LiFePO4 [Cmcm] by r2SCAN+U → main component Vzz of the EFG tensor at P 0.72 ×10²¹ V/m², EFG asymmetry (P) 0.76
Mn5Rh2 [C2/m, no. 12] by r2SCAN → E_f -0.3 eV/atom
MgCd2S3 [Imm2, no. 44], Cd vacancy by r2SCAN with HSE06 band edges (remark: further charges may be stable) → ZPL (e⁻ capture at q = +2) 1.61 eV, relaxation energy for electron capture in charge state +2 1.21 eV, mean energy of the phonons coupled to electron capture by a center of charge +2 28 meV, lower bound on the electron–phonon coupling strength (Huang–Rhys S) for electron capture at defect charge +2 43.8, classical electron capture barrier for charge state +2 0.03 eV
MgTe2O5 [Pbcn, no. 60], O vacancy, Wyckoff position 8d at (0.19, 0.21, 0.18) by r2SCAN with HSE06 band edges (remark: further charges may be stable) → transition level ε(2+/0) measured from the VBM 1.12 eV, transition level ε(2+/0) measured down from the CBM 2.25 eV